Simulation summary

Within DD-PBE0, Cd2BeZnS2Se2 (space group No. 6) is found to have a theoretical band gap of 2.79 eV.

ordered Ba2AsI0.5Cl0.5 (space group No. 10) was studied in HSE06, where its theoretical band gap equals 1.66 eV.

Within HSE06, Ag3In2I5 (space group No. 12) is found to have a theoretical band gap of 2.00 eV.

Within HSE06, In2GaNpBr6 (space group No. 146) is found to have a theoretical band gap of 3.28 eV.

Within M06-SX, B2 PdIn is found to have a theoretical band gap of 0.00 eV. Experiment gives it a band gap of 0 eV (B2, a metal, no gap).

Within HSE06, C9H9BrO (space group No. 14) is found to have a theoretical band gap of 4.99 eV.

Within HSE06, In2AlGa3As6 (space group No. 1) (constrained to the In2AlGa3P6 lattice) is found to have a theoretical band gap of 1.86 eV.

BaAl2As2 (space group No. 14) was studied in HSE06, where its theoretical band gap equals 1.52 eV.

Within HSE06, V3Al (space group Pm-3n) is found to have a theoretical band gap of 0.00 eV. When V3Al (Pm-3n) is measured, the band gap is 0 eV (A15, a metal, no gap).

SrPt2Hg3 (space group No. 191) was studied in HSE06, where its theoretical band gap equals 0.00 eV.

Within HSE06, Cs3NpSe4 (space group Cmmm) is found to have a theoretical band gap of 0.94 eV.

C4H5BrClN3 (space group No. 2) ((001) biaxial strain, ε = +4.5%) was studied in rev-vdW-DF2, where its theoretical band gap equals 2.52 eV.

Sb2CrO2S3 (space group No. 139) ((101)-layered antiferromagnetic order) was studied in HISS, where its theoretical band gap equals 0.00 eV.

Within r2SCAN, Ag6S2F3 (space group No. 2) is found to have a theoretical band gap of 0.00 eV.

Within optB86b-vdW, MgZrSi2O7 (space group No. 5) is found to have a theoretical band gap of 4.61 eV.

Within HSE06, C24H37AuCl4O10 (space group P-1) is found to have a theoretical band gap of 1.17 eV.

Within HSE06, Co4AlS8 (space group No. 216) is found to have a theoretical band gap of 0.00 eV.

Within HSE06, Na6HgBr6Cl2 (space group No. 225) is found to have a theoretical band gap of 3.09 eV.

Within HSE06, Na4(AsO4)(OH) (space group No. 62) is found to have a theoretical band gap of 5.49 eV.

alpha-titanium phosphate (Ti(HPO4)2·H2O) was studied in r2SCAN+rVV10, where its theoretical band gap equals 3.58 eV.

Rh2ZnSn2 (space group No. 127) was studied in r2SCAN, where its theoretical band gap equals 0.00 eV.

ordered Ga0.4Al0.2In0.4Sb (space group No. 160) was studied in HSE06, where its theoretical band gap equals 0.47 eV.

Within HSE06, HfZrTiNi2Pd2As4 (space group No. 6) is found to have a theoretical band gap of 0.00 eV.

Within HSE06, γ-magnesium orthogermanate is found to have a theoretical band gap of 5.24 eV. When Mg2GeO4 (spinel, Fd-3m) is measured, the optical gap is 5.1 eV (film, spectroscopic ellipsometry).